Calculated properties

| Compound | Symmetry | System | measured | Functional | Remark | Result |
|---|---|---|---|---|---|---|
| Nb4CTe5 | C2/m, no. 12 | - | - | r²SCAN | - | colour CIELAB (L*) 71; colour CIELAB (a*) 0.00; colour CIELAB (b*) 1; colour CIELAB (C*) 1 |
| CuBO2 | I-42d, no. 122 | - | - | r²SCAN | - | quadrupole coupling size (B) 0.076 MHz; highest NQR line (B) 0.038 MHz; field gradient Vzz (O) 9.09 ×10²¹ V/m²; field gradient's asymmetry (O) 0.63; quadrupole coupling size (O) 5.63 MHz; highest NQR line (O) 1.58 MHz |
| Rb3Mn2Cl8 | C2/m | - | - | r²SCAN+U+rVV10 | - | states at the Fermi level per eV per atom of its element (Mn 3d) 0.60; states at the Fermi level per eV per atom of its element (Cl 3p) 0.34 |
| IrPdB | P2_1/m, no. 11 | - | - | r²SCAN | - | interband ε2 (0.5 eV) 40; interband ε2 (0.75 eV) 36; interband ε2 (1 eV) 28; interband ε2 (1.25 eV) 26; interband ε2 (1.5 eV) 22; interband ε2 (2 eV) 17 |
| KCo2Se2 | I4/mmm | - | - | GGA-PBEsol | - | volume 19 Å³ per atom |
| C10H9ClCuN2O5 | C2/m, no. 12 | - | - | r²SCAN+rVV10 | - | mean Bader basin volume (N) 12.9 Å³; mean Bader basin volume (H) 5.6 Å³; mean Bader basin volume (Cu) 10.7 Å³; mean Bader basin volume (C) 10.1 Å³; mean Bader basin volume (O) 16.5 Å³; mean Bader basin volume (Cl) 5.5 Å³ |
| SrSiN2 | P2_1/c, no. 14 | Si-site P, in the growth that favours it most | - | r²SCAN with HSE06 band edges | further charges may be stable | formation energy with Fermi level in mid gap 0.33 eV |
| CaOsSi | P4/nmm, no. 129 | - | - | r²SCAN | - | unscreened plasma energy of free electrons 2.51 eV; least unscreened plasma energy over polarisations 1.19 eV; lowest plasmon 7.12 eV; plasmonic quality −ε1/ε2 at 633 nm 0.08; sunlight absorbed by an opaque piece 52 %; daylight through a 10 nm film 46 % |
| La2FeCo3Si4 | P-4m2 | - | - | r²SCAN | - | electrons per atom (filled shells, La 5d) 2.3; band centre from the Fermi level (filled shells, La 5d) -2.87 eV; electrons per atom (filled shells, La 4f) 0.2; band centre from the Fermi level (filled shells, La 4f) -2.00 eV; electrons per atom (filled shells, Fe 3d) 6.9; band centre from the Fermi level (filled shells, Fe 3d) -2.21 eV |
| CdSe | R-3m, no. 166 | - | CdSe (phase not stated): band gap = 1.74 eV (direct, approximate) | PBEsol+D3(BJ) | - | computed band gap 0.3 eV |
| substitutional Sn impurity (Ga or In site) at the In0.5Ga0.5As/InP(001) interface | - | 1.43×10¹⁴ per cm² | - | HSE06 | - | energy relative to the main interface site (in place of In, in the interior of InP) 0.19 eV; energy relative to the main interface site (in place of In, in the second atomic layer of In0.5Ga0.5As) 0.00 eV; energy relative to the main interface site (in place of Ga, in the second atomic layer of In0.5Ga0.5As) 0.04 eV; energy relative to the main interface site (in place of Ga, in the interior of In0.5Ga0.5As) -0.04 eV |
| Tl2CdSiS4 | I-42m, no. 121 | - | - | self-consistent phonons (a learned potential corrected by r²SCAN+rVV10, on DFT's structure as the potential relaxed it when warm) | - | temperature from which it is stable by SCPH in a potential corrected to r2SCAN 0.0 K; anharmonicity σ, without zero-point motion, at 300 K by SCPH in a potential corrected to r2SCAN 0.25; static frequency of the softest mode that doubles the cell at 300 K by SCPH in a potential corrected to r2SCAN 10 cm⁻¹; static frequency of the lowest optical mode at Γ at 300 K by SCPH in a potential corrected to r2SCAN 23 cm⁻¹; static frequency of the lowest optical mode at Γ, if it's polar, at 300 K by SCPH in a potential corrected to r2SCAN 23 cm⁻¹; lowest static frequency in the superlattice at 300 K by SCPH in a potential corrected to r2SCAN 10 cm⁻¹ |